We ran GGA-PBEsol on Cs<sub>2</sub>PbCl<sub>2</sub>At<sub>2</sub> (I4/mmm) (at 1.5 GPa) and found that its lowest Γ-point phonon frequency excluding acoustic modes (imaginary reported as negative) is 20.31 cm⁻¹, its mean electronic dielectric constant ε<sub>∞</sub> is 4.474 and its orientationally averaged refractive index in the long-wavelength limit is 2.115.

We ran HSEsol on Hf<sub>2</sub>WNi (P4/mmm) and found that its lowest Γ-point phonon frequency excluding acoustic modes (imaginary reported as negative) is 84.87 cm⁻¹.

When BeCu2Cl4 (I-42m) is calculated with GFN1-xTB (tight binding), the lowest Γ-point phonon frequency excluding acoustic modes (imaginary reported as negative) is 77.59 cm⁻¹.

When Al5As4Sb (R3m) is calculated with r²SCAN, the lowest Γ-point phonon frequency excluding acoustic modes (imaginary reported as negative) is 47.36 cm⁻¹.

When ThO2 (Fm-3m) (at 3 GPa) is calculated with GGA-PBEsol, the lowest Γ-point phonon frequency excluding acoustic modes (imaginary reported as negative) is 294.7 cm⁻¹, the κ<sub>l</sub>,avg (300 K) is 21.60 W/(m·K) and the average lattice thermal conductivity of the isotopically pure crystal at 300 K is 21.62 W/(m·K). In the lab, ThO2 (Fm-3m) at ambient pressure shows a thermal conductivity of 10 W/(m K).

We ran GGA-PBEsol on InAl<sub>4</sub>Sb<sub>5</sub> (Imm2) (+1.5% biaxial strain in the (001) plane) and found that its lowest Γ-point phonon frequency excluding acoustic modes (imaginary reported as negative) is 42.52 cm⁻¹.

When Fr<sub>2</sub>BaCl<sub>4</sub> (I4/mmm) (on the lattice of Fr2PbCl4) is calculated with r²SCAN, the lowest Γ-point phonon frequency excluding acoustic modes (imaginary reported as negative) is -39.12 cm⁻¹.

When PtCu3 (C2/m) is calculated with MACE-MPA-0 (machine-learned potential), the lowest Γ-point phonon frequency excluding acoustic modes (imaginary reported as negative) is 94.26 cm⁻¹.

When Rh<sub>2</sub>PtIn (P4/mmm) is calculated with HSE, the lowest Γ-point phonon frequency excluding acoustic modes (imaginary reported as negative) is 120.2 cm⁻¹.

When Ga<sub>4</sub>Al<sub>3</sub>PAs<sub>6</sub> (R3m) (+3% uniaxial strain along [0001]) is calculated with HSE, the lowest Γ-point phonon frequency excluding acoustic modes (imaginary reported as negative) is 38.79 cm⁻¹.

When K<sub>2</sub>ZrH<sub>6</sub> (P-62m) is calculated with PET-OMat-S+D3(BJ) (machine-learned potential), the lowest Γ-point phonon frequency excluding acoustic modes (imaginary reported as negative) is 103.4 cm⁻¹.

We ran HSE on BaCdSe<sub>2</sub> (P6<sub>3</sub>/mmc) and found that its lowest Γ-point phonon frequency excluding acoustic modes (imaginary reported as negative) is 36.99 cm⁻¹.

When Ir<sub>2</sub>Ni<sub>2</sub>GeSi (P4mm) is calculated with MACE-MPA-0 (machine-learned potential), the lowest Γ-point phonon frequency excluding acoustic modes (imaginary reported as negative) is 73.51 cm⁻¹.

When β-plumbic oxide (P4<sub>2</sub>/mnm) (+1.5% biaxial strain in the (110) plane, other dimensions held) is calculated with SG4, the lowest Γ-point phonon frequency excluding acoustic modes (imaginary reported as negative) is 57.26 cm⁻¹.

We ran GGA-PBEsol on NbPtAl<sub>2</sub> (P4/mmm) (+1.5% uniaxial strain along [001]) and found that its lowest Γ-point phonon frequency excluding acoustic modes (imaginary reported as negative) is 86.49 cm⁻¹.

We ran PET-OMat-S (machine-learned potential) on RhPtAl2 (P4/mmm) and found that its lowest Γ-point phonon frequency excluding acoustic modes (imaginary reported as negative) is 84.24 cm⁻¹.

We ran GGA-PBEsol on NiGaP (F-43m) (on the lattice of NiAlP) and found that its lowest Γ-point phonon frequency excluding acoustic modes (imaginary reported as negative) is 236.2 cm⁻¹.

When Y<sub>3</sub>ScO (Pm-3m) is calculated with MACE-MPA-0 (machine-learned potential), the lowest Γ-point phonon frequency excluding acoustic modes (imaginary reported as negative) is 110.9 cm⁻¹.

We ran GGA-PBEsol on Pb<sub>2</sub>SnSTe<sub>2</sub> (P3m1) (+1.6% biaxial strain in the (0001) plane, other dimensions held) and found that its lowest Γ-point phonon frequency excluding acoustic modes (imaginary reported as negative) is -29.85 cm⁻¹.

When ScBi3Sb2Te9 (P3m1) is calculated with SevenNet-l3i5+D3(BJ) (machine-learned potential), the lowest Γ-point phonon frequency excluding acoustic modes (imaginary reported as negative) is 17.02 cm⁻¹.

We ran HSE on Cs2MoOBr5 (I4mm) (on the lattice of Cs2MoOCl5) and found that its lowest Γ-point phonon frequency excluding acoustic modes (imaginary reported as negative) is 16.29 cm⁻¹.

We ran DFT-LDA on LaHBrI (R3m) (on the lattice of LaFBrI) and found that its lowest Γ-point phonon frequency excluding acoustic modes (imaginary reported as negative) is 85.34 cm⁻¹.

We ran HSE on LiAuZn<sub>2</sub>Ge (I4mm) and found that its lowest Γ-point phonon frequency excluding acoustic modes (imaginary reported as negative) is 74.96 cm⁻¹.

We ran HSE12s on InGaAsBi (P3m1) and found that its lowest Γ-point phonon frequency excluding acoustic modes (imaginary reported as negative) is 36.71 cm⁻¹.